{"compound": "PbZn3Te4", "space_group": "R3m", "method": "MACE-MPA-0+D3(BJ) (machine-learned potential)", "cell volume (hexagonal axes, 24 atoms) [Å³]": 774.6}
{"compound": "BaS₃", "space_group": "Aea2", "method": "OFR2", "cell volume (Z = 4) [Å³]": 436.1}
{"compound": "MgBa₂P₂", "space_group": "Cmc2₁", "method": "vdW-DF3-opt2", "cell volume [Å³]": 601.5, "number of atoms in the cell": 20}
{"compound": "Ti₃O", "space_group": "R-3c", "method": "DFT-r2SCAN", "cell volume (hexagonal axes, Z = 6) [Å³]": 326.2}
{"compound": "Ti₂SrBaO₆", "space_group": "P4/mmm", "method": "SevenNet-0 (machine-learned potential)", "cell volume (10 atoms) [Å³]": 127.0}
{"compound": "γ-WO₃", "method": "DFT-PBEsol", "cell volume (Z = 8) [Å³]": 438.1}
{"compound": "PbZn₂SrTeSe₃", "space_group": "Pm", "method": "DFT-PBEsol", "cell volume [Å³]": 223.5, "number of formula units Z": 1}
{"compound": "GeCAs₂O", "space_group": "Cc", "method": "DFT-PBEsol", "cell volume (20 atoms) [Å³]": 326.9}
{"compound": "Bi₄AuPd₅", "space_group": "I4", "method": "DFT-r2SCAN", "cell volume [Å³]": 418.6, "number of formula units Z": 2}
{"compound": "Ni2Cu2Al", "space_group": "I4/mmm", "method": "SevenNet-l3i5 (machine-learned potential)", "remark": "doubtful: it relaxed to a cell whose proportions differ from the given one's by over 8%", "cell volume [Å³]": 116.5, "number of formula units Z": 2}
{"compound": "GeSiN₂S", "space_group": "P-1", "method": "r2SCAN+rVV10", "cell volume [Å³]": 594.8, "number of atoms in the cell": 40}
{"compound": "PoCl₂", "space_group": "Fm-3m", "method": "DFT-PBEsol", "cell volume (12 atoms) [Å³]": 332.2, "volume per atom [Å³]": 27.68}
{"compound": "AuPt₂Ge₄", "space_group": "C2/m", "method": "DFT-r2SCAN", "cell volume (14 atoms) [Å³]": 258.4}
{"compound": "Pb4O2SeTe", "space_group": "P2/m", "method": "DFT-PBE", "cell volume (8 atoms) [Å³]": 196.5, "volume per atom [Å³]": 24.56}
{"compound": "BiMgAg", "space_group": "C2/m", "method": "PET-OMat-S (machine-learned potential)", "cell volume [Å³]": 301.6, "number of atoms in the cell": 12}
{"compound": "TcSi₃", "space_group": "C2/c", "method": "DFT-r2SCAN", "cell volume [Å³]": 689.3, "number of atoms in the cell": 48}
{"compound": "Sc8As3Se5", "space_group": "I4/mmm", "method": "DFT-r2SCAN", "cell volume (32 atoms) [Å³]": 652.8}
{"compound": "PbCdSe2", "space_group": "R3m", "method": "SevenNet-l3i5 (machine-learned potential)", "cell volume (hexagonal axes, 12 atoms) [Å³]": 418.5}
{"compound": "Cr3MoS6", "space_group": "R-3", "method": "DFT-r2SCAN", "cell volume (hexagonal axes, 30 atoms) [Å³]": 531.9}
{"compound": "VAgCs₂S₄", "space_group": "Fddd", "method": "PBE+D3", "cell volume (Z = 8) [Å³]": 1940}
{"compound": "CrVO4-type InPO₄", "method": "r2SCAN+rVV10", "cell volume (24 atoms) [Å³]": 287.5}
{"compound": "In₂CuLaSi", "space_group": "Imm2", "method": "DFT-HSE06", "cell volume [Å³]": 220.9, "number of atoms in the cell": 10}
{"compound": "L12 ZrAl3", "space_group": "Pm-3m", "method": "PET-OMat-S (machine-learned potential)", "cell volume [Å³]": 69.37, "number of formula units Z": 1, "volume per atom [Å³]": 17.34}
{"compound": "TiCoNi2Al2", "space_group": "Amm2", "method": "MACE-MPA-0 (machine-learned potential)", "cell volume (12 atoms) [Å³]": 149.2, "volume per atom [Å³]": 12.43}
{"compound": "ThNa₂Br₆", "space_group": "P-31m", "method": "PET-OMat-S+D3(BJ) (machine-learned potential)", "cell volume [Å³]": 294.4, "number of atoms in the cell": 9}
{"compound": "AuScO2", "space_group": "R-3m", "method": "DFT-HSE06", "cell volume (hexagonal axes) [Å³]": 165.7, "number of formula units Z": 3}
{"compound": "Ti₂NiPt₃Si₂", "space_group": "Pm", "method": "SevenNet-l3i5 (machine-learned potential)", "cell volume (Z = 1) [Å³]": 122.2}
{"compound": "AlMoV₄", "space_group": "P4/mmm", "method": "HISS", "cell volume [Å³]": 81.65, "number of formula units Z": 1}
{"compound": "Rb7K2Pt2C4I5", "space_group": "C2/m", "method": "r2SCAN+rVV10", "cell volume [Å³]": 1493, "number of formula units Z": 2}
{"compound": "PtMn₃", "space_group": "P6₃/mmc", "method": "HSE12s", "remark": "doubtful: a missing or small moment may come from starting with too little spin, or none", "cell volume (Z = 2) [Å³]": 91.70}
{"compound": "In₂O", "space_group": "P-3m1", "method": "DFT-HSE06", "cell volume [Å³]": 61.86, "number of atoms in the cell": 3}
{"compound": "In₂K₂IBr₅", "space_group": "P1", "method": "HISS+SOC", "cell volume [Å³]": 381.9, "number of atoms in the cell": 10}